Formula, Space group, Functional, Calculated energy gap [eV]
triclinic C18H16Cl2N2O10, "P-1, triclinic", HSE06, 2.81